Calculations on BiMg2N (space group R-3m) with r²SCAN yield a conventional cell volume (hexagonal axes) of 210.2 Å³ and a number of formula units Z of 3.

With PET-OMat-S (machine-learned potential), we obtain for KBaTa2O6 (space group Fm-3m) a conventional cell volume (40 atoms) of 543.6 Å³ and a volume per atom of 13.59 Å³.

With HSE, we obtain for Na2Pd3Se4 (space group Fmmm) a conventional cell volume of 840.0 Å³ and a number of formula units Z of 4.

Calculations on Na2O4PbSn (space group P-6m2) with r²SCAN yield a conventional cell volume of 127.6 Å³ and a number of formula units Z of 1.

With HSE06+D3, we obtain for Bi2Pb2Se5 (space group P-3m1) a conventional cell volume of 247.6 Å³ and a number of formula units Z of 1.

With MS2, we obtain for RbSScSe (space group R3m) a conventional cell volume (hexagonal axes) of 311.0 Å³ and a number of atoms in the cell of 12.

Calculations on AgSc15O16(SeO3)8 (space group P1) with r²SCAN yield a conventional cell volume (64 atoms) of 863.4 Å³.

Calculations on Cd4S3Te (space group Amm2) with HISS yield a conventional cell volume (16 atoms) of 436.9 Å³.

With r²SCAN, we obtain for CeHTe (space group P63/mmc) a conventional cell volume of 132.9 Å³ and a number of atoms in the cell of 6.

Calculations on cubic MoO3Sr with r²SCAN yield a conventional cell volume of 63.35 Å³, a number of formula units Z of 1 and a volume per atom of 12.67 Å³.

With HSE, we obtain for Ca2LaCuSe4 (space group Cmmm) a conventional cell volume of 408.1 Å³ and a number of formula units Z of 2.

With GGA-PBEsol, we obtain for AlAsGaP (space group Cm) a conventional cell volume of 344.4 Å³, a number of formula units Z of 4 and a volume per atom of 21.52 Å³.

Calculations on Li2HgS2 (space group C2/m) with r²SCAN yield a conventional cell volume of 453.2 Å³ and a number of atoms in the cell of 20.

With r²SCAN, we obtain for Cs2GaNaOS2 (space group P21/c) a conventional cell volume (28 atoms) of 792.4 Å³.

With GGA-PBEsol, we obtain for Mn3Si2Te6 (space group P-31c) (remark: not the ground state) a conventional cell volume of 550.5 Å³, a number of atoms in the cell of 22 and a volume per atom of 25.02 Å³.

With GFN1-xTB (tight binding), we obtain for As3Ga2In2Sb (space group R3m) a conventional cell volume (hexagonal axes) of 638.1 Å³ and a number of formula units Z of 3.